Calculated properties

| Formula | Space group | System | Method | Result |
|---|---|---|---|---|
| ScAl3 | P63/mmc | (0001) surface, ending in ScAl3 over ScAl3 | DFT-r2SCAN | average surface formation energy 1.35 J m-2; average isotropic surface stress (positive = tensile) 2.0 N/m |
| CsLa(NH2)4 | #9 | - | DFT-r2SCAN | VB1–VB2 splitting 0.00 eV |